Calculated properties

When CdSb (Pbca) is calculated with r2SCAN+rVV10, the energy separation between the two highest valence bands is 0.00 eV. When TaKF₆ (P4₂/mcm) is calculated with r2SCAN, the energy separation between the two highest valence bands is 0.00 eV.